DFT results

Task: estimate the PBEsol result for AuAg in P-6m2, #187.
Answer: unit cell volume 33.59 Å³ and number of formula units Z 1

Q: What does r2SCAN give for Sc4AgZn5 in P4/mmm, #123?
A: The unit cell volume (Z = 1) is 178.2 Å³.

Task: estimate the r2SCAN+rVV10 result for ZnInAsSe in R3m.
Answer: volume of the conventional unit cell (hexagonal axes, 12 atoms) 306.1 Å³

Task: estimate the r2SCAN result for SrCuGa3 in I4mm, #107.
Answer: volume of the conventional unit cell 196.1 Å³ and number of formula units Z 2

Q: What does PBEsol give for W in Pm-3n, #223?
A: The unit-cell volume is 127.7 Å³, the number of atoms in the cell is 8 and the volume per atom is 15.96 Å³.

Q: What does PET-MAD-S 1.6 (machine-learned potential) give for ordered In0.75Al0.25Sb in P2/m, #10 (remark: doubtful)?
A: The conventional cell volume (8 atoms) is 215.4 Å³.

Task: estimate the PET-MAD-S 1.6 (machine-learned potential) result for HfSi2CGe2 in P3m1, #156.
Answer: unit cell volume 98.33 Å³ and number of atoms in the cell 6

Q: What does HSE06 give for Fe5Ir in C2/m, #12?
A: The volume of the conventional unit cell is 153.7 Å³ and the number of formula units Z is 2.

Q: What does PET-OMat-S (machine-learned potential) give for Rh2CuAl2 in P3m1, #156?
A: The unit-cell volume is 76.15 Å³, the number of formula units Z is 1 and the volume per atom is 15.23 Å³.

Q: What does SevenNet-l3i5 (machine-learned potential) give for Cd3Mg2SSe4 in R3m, #160?
A: The unit-cell volume (hexagonal axes, 30 atoms) is 840.8 Å³ and the volume per atom is 28.03 Å³.

Q: What does r2SCAN give for SiPdGe in Pnma, #62?
A: The volume of the unit cell is 203.1 Å³ and the number of atoms in the cell is 12.

Q: What does r2SCAN give for NaLi2VS4 in I-42m, #121?
A: The volume of the conventional unit cell (Z = 2) is 349.6 Å³.

Q: What does r2SCAN give for PdPt3Si4 in Pm, #6?
A: The unit cell volume is 120.0 Å³ and the number of formula units Z is 1.

Task: estimate the PBEsol result for GaAlO3 in R-3, #148.
Answer: volume of the conventional unit cell (hexagonal axes, Z = 6) 274.2 Å³

Q: What does r2SCAN give for Sc2Ti2O7 in C2/m?
A: The unit cell volume is 539.4 Å³ and the number of formula units Z is 4.

Q: What does PBE give for GaAlP2 in R3m, #160?
A: The conventional cell volume (hexagonal axes) is 253.4 Å³ and the number of formula units Z is 3.